Computed values

## wurtzite aluminum antimonide
HSE06+D3 results
magnetization M: 0.00 Bohr magnetons per atom

## ZrFeBi in F-43m, j: 0.41, double counting: fixed, bands: pbesol, kelvin: 600
PBEsol+DMFT at 600 K with J = 0.41 eV and a fixed double counting results
magnetic-ion share of the DMFT DOS at the gap edge where that share is smaller (0 if gapless or if a wide band sets the gap): 0.00 %

## AgZnAsO$_{4}$ in I$\bar{4}$, O-site F
HSE06 hybrid DFT results
(+1/−1) charge transition level above the VBM: 2.22 eV
(+1/−1) charge transition level below the CBM: 0.59 eV

## potassium metathioborate in R$\bar{3}$c
r2SCAN meta-GGA results
highest lattice vibrational frequency: 952 cm⁻¹
DOS-weighted average phonon frequency ω$_{av}$: 308 cm⁻¹
Debye temperature from the mean phonon frequency: 592 K
largest phonon DOS gap: 304 cm⁻¹
phonon zero-point energy E$_{ZP}$: 57.3 meV/atom
isochoric specific heat capacity (298 K): 0.699 J/(g K)

## calcium iron oxide (Ca$_{2}$Fe$_{9}$O$_{13}$) in C2/m, (001) facet, half a layer of CaO termination above O
r2SCAN meta-GGA results
γ$_{avg}$: 1.56 J/m2
tensile surface stress averaged over both faces and all in-plane directions: -1.5 N/m

## copper scandium oxide (Cu$_{3}$ScO$_{6}$) in Cmmm
r2SCAN meta-GGA results
distance to the convex hull: 51 meV/atom
cohesive energy (E$_{coh}$): 4.66 eV per atom
ρ$_{calc}$: 5.43 g/cc

## Pt(001) on top of X1 oxyorthosilicate-structured La$_{2}$SiO$_{5}$($\bar{1}$01)
r2SCAN+rVV10 with HSE06 band edges results
φ$_{Bn}$: 3.63 eV

## PtGa in P63/mmc
r2SCAN meta-GGA results
calculated bandgap energy: 0.00 eV
experimental value: PtGa (B20, P213): band gap 0 eV (a metal, no gap)